At the DFT-r2SCAN level, FePtO4 (space group No. 65) shows a magnetic moment of 0.0 μ_B/atom.
According to r²SCAN+U, BiMnO3 (space group Pnma) has a density of 8.50 g/cc and an energy relative to competing phases of 30 meV/atom. In experiments on BiMnO3 (perovskite), the density is 8.43 g/cm³ (from unit-cell volume).
According to DFT (LDA), PdAs6P (space group Pm-3m) has an E_form of 0.0 eV/atom.
At the r²SCAN+rVV10 level, BaZrSe3 (space group No. 2) shows a density of 5.22 g/cc, an energy relative to competing phases of 70 meV/atom and a cohesive energy per atom of 5.16 eV/atom.
According to DFT (LDA), Sc2SeS (space group No. 123) has a V/N of 18 Å^3/atom.
At the r²SCAN+U level, Fe2O3 (space group No. 12) shows an energy of the FM state above the lowest magnetic order (collinear or noncollinear) of 255 meV per magnetic atom.
At the DFT-r2SCAN level, CaZn2As2 (space group P-3m1) (at 4 GPa) shows a harmonic average of the effective mass of holes over crystal directions of 0.186 m₀.
According to SevenNet-0 (machine-learned potential), LiO3Br (space group No. 160) has an elastic constant C44 of 1.68 GPa and a νH of 0.359.